First-principles data

According to r2SCAN meta-GGA, Na2RuNbO6 (space group Imma) has a total magnetic moment of 0.00 μB/formula unit.
At the HSE06 hybrid DFT level, CrSiO3 (space group Pmma) (remark: not the ground state) shows a net magnetic moment of 4.0 μB/formula unit.
At the PW91 level, CoCuNi (space group P3m1) (remark: other calculations of this phase find no net moment) shows a magnetic moment per formula unit of 2.11 μB.
According to r2SCAN meta-GGA, TbRu2P2 (space group I4/mmm) (remark: 4f moments left out) has a net moment m per formula unit of 0.00 μB.
According to r2SCAN meta-GGA, Ca2LuY2Co5C5 (space group Pmmm) has a net moment per formula unit of 0.00 μB.
At the r2SCAN meta-GGA level, Na3Ru4P4 (space group I4/mmm) shows a total magnetic moment of 0.00 μB/formula unit.
At the r2SCAN meta-GGA level, Sc5Se4S2 (space group C2/m) shows a total spin moment of 0.00 μB per formula unit.
At the r2SCAN meta-GGA level, Fe4Al3 (space group I4/mmm) (remark: other calculations of this phase find no net moment) shows a total magnetic moment of 9.34 μB per formula unit.
At the r2SCAN meta-GGA level, Sr2RhC2 (space group P-3m1) shows a net moment m per formula unit of 0.1 μB.
At the r2SCAN meta-GGA level, RbNaTiGeO5 (space group Aem2) shows a magnetic moment of 0.00 μB/formula unit.
According to r2SCAN+rVV10, NbTeSeI2 (space group P-1) has a magnetic moment per formula unit of 0.00 μB.
At the r2SCAN meta-GGA level, Mn2Pd5Sb (space group Pbam) shows a net moment of 0.00 μB/formula unit.
According to DFT (PBEsol), MnSn2TaO8 (space group Cmm2) (remark: another spin order may be lower) has a magnetic moment per formula unit of 4.00 μB.
According to r2SCAN meta-GGA, RbLuV2O7 (space group P4/mmm) has a magnetic moment of 0.00 μB/formula unit.
According to HSE06 hybrid DFT, Cs2VMnF6 (space group Fm-3m) has a total magnetization of 2.0 μB per formula unit.
At the r2SCANh level, Mg8Hg7Zn16GeS32 (space group P-42m) shows a total magnetization of 0.00 μB per formula unit.